First-principles data

Within r2SCAN, intermetallic UPd5Ag2 (I4/mmm, #139) is found to have an elongation at peak tensile stress of 16 % and an ideal tensile strength along the c axis of 12.15 GPa.
Within r²SCAN+rVV10, amorphous 72.6SiO2·15.3B2O3·12.1Al2O3 (remark: a learned potential made the glass; the cells have voids) is found to have an average Born effective charge of Al of 2.66 e, an average Born effective charge of B of 2.22 e, an average Born effective charge of O of -1.61 e and an average Born effective charge of Si of 3.22 e.
Within r²SCAN+rVV10, C2/m TaSb2(20-1) on P6/mmm ThNi2(0001) is found to have an ideal work of separation of 2.82 J/m2, a shortest interatomic distance across the interface of 2.46 Å and a work function of the film minus that of the substrate of 0.138 eV.
intermetallic Hf2Zn3Al3 (P4mm, #99) was studied in r2SCAN, where its net magnetic moment μ equals 0.00 μB/atom.
Within HSE06, barium indium phosphide (BaIn2P2) (P2_1/m, #11) is found to have a calculated bandgap of 0.95 eV.
Within r2SCAN, intermetallic CuAuSn3 (P-1, #2) is found to have a width of the hyperbolic frequency range of 0.00 eV and an absorptive part ε2 of the interband dielectric function averaged from 800 to 2500 nm of 74.
Within HSE06, a (100) slab of YTaN2O (Pnma, #62) (11.4 Å thick film) is found to have a surface ionization potential (IP) of 6.10 eV.
Within r²SCAN+rVV10, Tl3DySb2S6 (C2/m, #12) is found to have a cell volume per atom of 25.6 Å^3/atom.